According to HSE06, R-Nb<sub>2</sub>O<sub>5</sub> (+1% [010] uniaxial strain) has a computed smallest direct gap of 4.449 eV. When unstrained Nb2O5 (orthorhombic, Pbam) is measured, the band gap is 3.5 eV.
At the r2SCAN level, CoMn<sub>3</sub>N<sub>4</sub> (space group I-42m) shows a unscreened plasma energy of free electrons of 2.55 eV, a least unscreened plasma energy over polarisations of 2.44 eV, a lowest plasmon of 9.82 eV, a sunlight absorbed by an opaque piece of 47 %, a daylight through a 10 nm film of 29 % and a width of hyperbolic range of 0.00 eV.
According to HSE06, Zn<sub>5</sub>In<sub>2</sub>Te<sub>8</sub> (space group I-4m2) has a formation energy of -0.56 eV/atom.
According to r2SCAN, Ni<sub>5</sub>GaAs<sub>2</sub> (space group Immm) has a density of 8.45 g/cm³, an energy above competing phases of 42 meV/atom, a cohesive energy of 4.25 eV/atom and a states at Fermi level of 0.68 per eV per atom.
At the r2SCAN level, CaPt<sub>2</sub>Si<sub>2</sub> (space group I4/mmm) shows a formation energy of -0.93 eV/atom.
At the r2SCAN+U level, BaLaCoTaO<sub>6</sub> (space group Cm) shows an energy above hull of 30 meV/atom, a density of 7.67 g/cm³ and a formation energy with spin-orbit coupling of -3.084 eV/atom.
At the PBEsol level, a (201) slab of Nb<sub>2</sub>Cr<sub>2</sub>C<sub>3</sub> (space group C2/m) (treated as non-magnetic) shows a surface energy of 2.47 J/m2.
At the r2SCAN + spin-orbit coupling level, holes in CdSnAsP (space group R3m) (remark: The undoped crystal's own electrons and holes change the coefficient by 10 μV/K or more up to 10²⁰ per cm³ at 300 K, up to 10²⁰ at 600 K and up to 10²⁰ at 900 K, and the second set's often at heavier doping and lower temperature too. Those values, of which some even have their sign reversed, hang on the overlap, and on giving electrons and holes the same relaxation time. r2SCAN can close a real gap. HSE06 gives these bands a gap of 0.05 eV) shows a highest power factor over relaxation time (300 K) of 7.5 ×10¹⁰ W/(m K² s), a highest power factor over relaxation time (600 K) of 21 ×10¹⁰ W/(m K² s) and a highest power factor over relaxation time (900 K) of 33 ×10¹⁰ W/(m K² s).
At the HSE06 level, diffusion of interstitial Mn in GaAs (2+ charge state, unpaired electrons: 5) shows a migration barrier (in all three dimensions) of 0.77 eV.
According to r2SCAN, KTl<sub>3</sub>Cr<sub>2</sub>O<sub>8</sub> (space group P-3m1) has a nearest neighbours (Cr–O) of 1.64 Å, a nearest neighbours (Tl–O) of 2.44 Å and a nearest neighbours (K–O) of 2.69 Å.
According to rSCAN, AgAl<sub>3</sub> (space group Pmmn) has a density of states within about 0.2 eV of the Fermi level of 0.269 states/eV per atom.
According to MS-B86bl, Ca<sub>2</sub>RuN<sub>2</sub> (space group I4/mmm) (remark: doubtful) has a density of states within about 0.2 eV of the Fermi level of 0.373 states/eV per atom.
At the LDA level, CaPbSO<sub>6</sub> (space group P312) shows an elastic Debye temperature of 431.8 K.
At the r2SCAN level, Cs_Ba in Ba2LaRuO6 (space group P-1) (1 in 6) (remark: not the ground state) shows a net spin moment of the cell of 8 μB and a largest spin moment on one atom of 1.670 μB.
At the r2SCAN level, BaCu6Te6Se (space group P2) shows a shear modulus of 23.7 GPa, a Young's modulus of 61.8 GPa, a Poisson ratio of 0.30, a density of 6.64 g/cm³, a hydrostatic bulk modulus of 52.7 GPa and a universal anisotropy index of 0.35.
According to r2SCAN, orthorhombic Ag2HgGeO4 (space group Fmm2) has a permittivity at 633 nm (ε1) of 4.6 and a permittivity at 633 nm (ε2) of 1.7.